First-principles data

Formula	Space group	Case	Functional	Remark	Result
Sc3N2	R-3m	-	SevenNet-0 (machine-learned potential)	-	c11 253.8 GPa; c12 130.7 GPa; c13 66.21 GPa; c33 106.0 GPa; c44 -66.31 GPa
RbZn3F9	P6/mmm	-	r2SCAN	-	visible light transmittance of a 10 nm film 88 %; width of the energy range where the principal components of Re ε differ in sign 0.00 eV; average interband dielectric loss factor ε″ over the 800–2500 nm band 2.8
YCu4In	F-43m	-	r2SCAN with spin–orbit coupling	The undoped crystal's own electrons and holes change the coefficient by 10 μV/K or more up to 10²⁰ per cm³ at 300 K, up to 10²¹ at 600 K and up to 10²¹ at 900 K, and the second set's often at heavier doping and lower temperature too. Those values hang on the overlap, and on giving electrons and holes the same relaxation time. r2SCAN can close a real gap. HSE06 gives these bands no gap	carrier concentration n = p in the undoped material at 300 K 6.3e+19 cm⁻³; carrier concentration n = p in the undoped material at 600 K 9.6e+19 cm⁻³; carrier concentration n = p in the undoped material at 900 K 1.6e+20 cm⁻³
InP	-	zinc–vacancy complex (Zn_{In}–V_{In})	HSE06	Zn_In–v_In(0) can rearrange into a lower defect; the host may rearrange around Zn_In–v_In(0); Zn_In–v_In can rearrange into a lower defect; v_In(0) can rearrange into a lower defect; the host may rearrange around v_In(0); v_In can rearrange into a lower defect	complex binding energy (energy cost of separating the pair) for EF at the VBM 2.03 eV; complex binding energy (energy cost of separating the pair) for neutral pair from neutral constituents 2.03 eV
AlTaN2	P63/mmc	interstitial H	a hydrogen-like model (on r2SCAN's band mass)	a hydrogen-like estimate	donor energy level below the bottom of the conduction band 0.02 eV; depth of the defect's deepest level from the nearer band edge 0.02 eV
VTaHfO6	P42nm	-	r2SCAN+U	-	phonon free energy at 50 K 67 meV/atom; phonon free energy at 100 K 66 meV/atom; phonon free energy at 200 K 57 meV/atom; phonon free energy at 298 K 41 meV/atom; phonon free energy at 600 K -44 meV/atom; phonon free energy at 1000 K -212 meV/atom
AuPtIrZr	Pmmm	-	HSE06	-	volume 16.3 Å3/atom
zinc-blende GeSi	F-43m	-	HSE06+D3	-	magnetic moment per atom 0.00 μ_B/atom